Simulation summary

Task: estimate the r2SCAN shifted to the HSE06 gap result for PrPmO2S in P3m1 (remark: 4f levels left out).
Answer: direct absorption onset at α = 1 μm⁻¹ 4.75 eV, theoretical absorption onset relative to the band gap 0.81 eV, direct absorption onset at α = 10 μm⁻¹ 5.10 eV, α_dir(589 nm) 0.00 per μm and photovoltaic efficiency limit of a 0.5 μm film from direct optical transitions 0.0 %

Task: estimate the r2SCAN shifted to the HSE06 gap result for Tm2PbS4 in No. 62 (remark: 4f levels left out).
Answer: direct absorption onset at α = 1 μm⁻¹ 3.48 eV, theoretical absorption onset relative to the band gap 0.38 eV, direct absorption onset at α = 10 μm⁻¹ 3.77 eV, α_dir(589 nm) 0.00 per μm and photovoltaic efficiency limit of a 0.5 μm film from direct optical transitions 1.3 %

Q: What does r2SCAN shifted to the HSE06 gap give for Cr2AgAcO8 in No. 164?
A: The direct absorption onset at α = 1 μm⁻¹ is 3.08 eV, the theoretical absorption onset relative to the band gap is 0.01 eV, the direct absorption onset at α = 10 μm⁻¹ is 3.20 eV, the α_dir(589 nm) is 0.00 per μm and the photovoltaic efficiency limit of a 0.5 μm film from direct optical transitions is 3.5 %.

Task: estimate the r2SCAN+U+rVV10 shifted to the HSE06 gap result for MnTl2I2Br2 in No. 12.
Answer: direct absorption onset at α = 1 μm⁻¹ 3.67 eV, theoretical absorption onset relative to the band gap 0.34 eV, direct absorption onset at α = 10 μm⁻¹ 4.10 eV, α_dir(589 nm) 0.00 per μm and photovoltaic efficiency limit of a 0.5 μm film from direct optical transitions 0.7 %

Q: What does r2SCAN+rVV10 shifted to the HSE06 gap give for P4O6 in No. 11?
A: The direct absorption onset at α = 1 μm⁻¹ is 4.88 eV, the theoretical absorption onset relative to the band gap is 0.06 eV, the direct absorption onset at α = 10 μm⁻¹ is 4.99 eV, the α_dir(589 nm) is 0.00 per μm and the photovoltaic efficiency limit of a 0.5 μm film from direct optical transitions is 0.0 %.

Q: What does r2SCAN+rVV10 shifted to the HSE06 gap give for C8H12N2O3 in P-1?
A: The direct absorption onset at α = 1 μm⁻¹ is 4.23 eV, the theoretical absorption onset relative to the band gap is 0.12 eV, the direct absorption onset at α = 10 μm⁻¹ is 4.24 eV, the α_dir(589 nm) is 0.00 per μm and the photovoltaic efficiency limit of a 0.5 μm film from direct optical transitions is 0.0 %.

Q: What does r2SCAN shifted to the HSE06 gap+SOC give for Pb3Li2Br8 in No. 12?
A: The direct absorption onset at α = 1 μm⁻¹ is 3.35 eV, the theoretical absorption onset relative to the band gap is 0.15 eV, the direct absorption onset at α = 10 μm⁻¹ is 3.73 eV, the α_dir(589 nm) is 0.00 per μm and the photovoltaic efficiency limit of a 0.5 μm film from direct optical transitions is 2.0 %.

Q: What does r2SCAN+U shifted to the HSE06 gap give for BaNi3C4O12 in No. 155?
A: The direct absorption onset at α = 1 μm⁻¹ is 5.02 eV, the theoretical absorption onset relative to the band gap is 0.12 eV, the direct absorption onset at α = 10 μm⁻¹ is 5.34 eV, the α_dir(589 nm) is 0.00 per μm and the photovoltaic efficiency limit of a 0.5 μm film from direct optical transitions is 0.0 %.

Task: estimate the r2SCAN+U shifted to the HSE06 gap result for SnCoLi2O4 in No. 5.
Answer: direct absorption onset at α = 1 μm⁻¹ 3.76 eV, theoretical absorption onset relative to the band gap 0.87 eV, direct absorption onset at α = 10 μm⁻¹ 4.76 eV, α_dir(589 nm) 0.00 per μm and photovoltaic efficiency limit of a 0.5 μm film from direct optical transitions 1.0 %

Q: What does r2SCAN+U+rVV10 shifted to the HSE06 gap give for Fe(H3PO4)2(H2PO4)2 in P-1?
A: The direct absorption onset at α = 1 μm⁻¹ is 6.90 eV, the theoretical absorption onset relative to the band gap is 2.48 eV, the direct absorption onset at α = 10 μm⁻¹ is 8.59 eV, the α_dir(589 nm) is 0.00 per μm and the photovoltaic efficiency limit of a 0.5 μm film from direct optical transitions is 0.0 %.

Task: estimate the r2SCAN+rVV10 shifted to the HSE06 gap result for C10H8N2Se in No. 2.
Answer: direct absorption onset at α = 1 μm⁻¹ 4.00 eV, theoretical absorption onset relative to the band gap 0.21 eV, direct absorption onset at α = 10 μm⁻¹ 4.02 eV, α_dir(589 nm) 0.00 per μm and photovoltaic efficiency limit of a 0.5 μm film from direct optical transitions 0.0 %

Task: estimate the r2SCAN shifted to the HSE06 gap result for V2ZrBaO8 in No. 12.
Answer: direct absorption onset at α = 1 μm⁻¹ 4.65 eV, theoretical absorption onset relative to the band gap 0.11 eV, direct absorption onset at α = 10 μm⁻¹ 5.16 eV, α_dir(589 nm) 0.00 per μm and photovoltaic efficiency limit of a 0.5 μm film from direct optical transitions 0.0 %

Task: estimate the r2SCAN shifted to the HSE06 gap+SOC result for V2U3Li2O15 in No. 141.
Answer: direct absorption onset at α = 1 μm⁻¹ 3.97 eV, theoretical absorption onset relative to the band gap 0.10 eV, direct absorption onset at α = 10 μm⁻¹ 4.53 eV, α_dir(589 nm) 0.00 per μm and photovoltaic efficiency limit of a 0.5 μm film from direct optical transitions 0.0 %

Task: estimate the r2SCAN shifted to the HSE06 gap result for WLiSbO6 in No. 60.
Answer: direct absorption onset at α = 1 μm⁻¹ 4.60 eV, theoretical absorption onset relative to the band gap 0.38 eV, direct absorption onset at α = 10 μm⁻¹ 5.57 eV, α_dir(589 nm) 0.00 per μm and photovoltaic efficiency limit of a 0.5 μm film from direct optical transitions 0.0 %

Q: What does r2SCAN+rVV10 shifted to the HSE06 gap give for PdF4 in No. 13?
A: The direct absorption onset at α = 1 μm⁻¹ is 3.34 eV, the theoretical absorption onset relative to the band gap is 0.24 eV, the direct absorption onset at α = 10 μm⁻¹ is 3.94 eV, the α_dir(589 nm) is 0.00 per μm and the photovoltaic efficiency limit of a 0.5 μm film from direct optical transitions is 1.8 %.

Task: estimate the r2SCAN shifted to the HSE06 gap result for PuH2CP2O6 in No. 12.
Answer: direct absorption onset at α = 1 μm⁻¹ 3.21 eV, theoretical absorption onset relative to the band gap 0.14 eV, direct absorption onset at α = 10 μm⁻¹ 4.49 eV, α_dir(589 nm) 0.00 per μm and photovoltaic efficiency limit of a 0.5 μm film from direct optical transitions 2.8 %